Simulation summary

Q: What does r²SCAN give for US2O9 [P-1, triclinic]?
A: The hole Fröhlich coupling constant is 7.69 and the mean longitudinal optical phonon energy is 54 meV.

Task: estimate the r²SCAN+rVV10 and r²SCAN result for Sr4SnSe5 [I4].
Answer: hole Fröhlich coupling constant 3.21, stabilisation energy of the hole polaron 68 meV and mean longitudinal optical phonon energy 20 meV

Task: estimate the r²SCAN+rVV10 and r²SCAN result for W2MoSe4S2 [P3m1].
Answer: hole Fröhlich coupling constant 0.022, stabilisation energy of the hole polaron 0.77 meV and hole-polaron mass m_pol 0.95 m_0

Q: What does r²SCAN give for KCuZrS3 [Cmcm, orthorhombic]?
A: The hole Fröhlich coupling constant is 2.27, the stabilisation energy of the hole polaron is 70 meV, the hole-polaron mass m_pol is 1.2 m_0 and the mean longitudinal optical phonon energy is 31 meV.

Task: estimate the r²SCAN+rVV10 and r²SCAN result for W2MoTe4Se2 [P3m1, trigonal].
Answer: hole Fröhlich coupling constant 0.069, stabilisation energy of the hole polaron 2.0 meV and mean longitudinal optical phonon energy 29 meV

Q: What does r²SCAN+rVV10 and r²SCAN give for C5H12CuIN2S [P-1, triclinic]?
A: The hole Fröhlich coupling constant is 4.63, the stabilisation energy of the hole polaron is 85 meV and the mean longitudinal optical phonon energy is 17 meV.

Q: What does r²SCAN give for Sr2BiVO6 [Cmc21]?
A: The hole Fröhlich coupling constant is 9.25 and the mean longitudinal optical phonon energy is 48 meV.